Simulation summary

When Ga2AgCa8 in C2/m is calculated with DFT-r2SCAN, the unit cell volume is 687.5 Å³ and the number of formula units Z is 2.
We ran rev-vdW-DF2 on SnGeSeTe in Pmn2_1 and found that its volume of the conventional unit cell is 222.2 Å³ and its number of formula units Z is 2.
We ran DFT-PBEsol on A15 Nb3Te and found that its unit cell volume (Z = 2) is 142.7 Å³.
We ran DFT-PBEsol on Cr2MgO5 in Cmcm and found that its cell volume (32 atoms) is 394.6 Å³.